First-principles data

When K2TlPO4 [Imm2] is calculated with PBEsol, the unit cell volume (16 atoms) is 274.1 Å³ and the volume per atom is 17.13 Å³.